r2SCAN+rVV10 with HSE06 band edges predicts that P42/mnm MnF2(101) on I41/amd HfSiO4(110) has a valence band step from HfSiO<sub>4</sub> to MnF<sub>2</sub> of 1.71 eV and a conduction band step from HfSiO<sub>4</sub> to MnF<sub>2</sub> of -0.763 eV.
r²SCAN predicts that Mg<sub>2</sub>AlO<sub>5</sub>B (space group Pbam) (calculated at 300 K) has a phonon frequency below which 50% of the heat is carried of 145 cm⁻¹ and a phonon frequency below which 90% of the heat is carried of 314 cm⁻¹.